calcium ferrite (CaFe₂O₄) (I4̄, tetragonal) by GGA-PBE -> unit cell volume 215.3 Å³, number of formula units Z 2
K₂Al₃Ga₃ (R3m, rhombohedral) by PW91 -> unit cell volume (hexagonal axes) 583.9 Å³, number of atoms in the cell 24, volume per atom 24.33 Å³
LuZnPO (R3̄m, rhombohedral) by r²SCAN -> unit cell volume (hexagonal axes, 24 atoms) 379.3 Å³, volume per atom 15.80 Å³
Nb6IrAu (Pm-3) by r²SCAN -> unit cell volume (8 atoms) 139.0 Å³
Mg6SeTe5 (R3) by DFT-LDA -> unit cell volume (hexagonal axes, 36 atoms) 1143 Å³
CaZrPd₂ (Fm3̄m, cubic) by r²SCAN -> unit cell volume 313.3 Å³, number of formula units Z 4, volume per atom 19.58 Å³
Ag₁₂Al₅Ga (P6̄2m, hexagonal) by r2SCAN+rVV10 -> unit cell volume 292.6 Å³, number of atoms in the cell 18, volume per atom 16.25 Å³
Sc₃CoGaAl₂SnGe (Ima2, orthorhombic) by GGA-PBEsol -> unit cell volume (Z = 4) 627.8 Å³
Ge2Si3 (R-3m) by DFT-LDA -> unit cell volume (hexagonal axes) 611.7 Å³, number of formula units Z 6
Co₂AlO₄ spinel by GGA-PBEsol -> unit cell volume 541.9 Å³, number of formula units Z 8
cubic caesium cadmium bromide by r²SCAN -> unit cell volume (5 atoms) 170.5 Å³
TaVS₅ (Pm, monoclinic) by GGA-PBEsol -> unit cell volume 139.7 Å³, number of formula units Z 1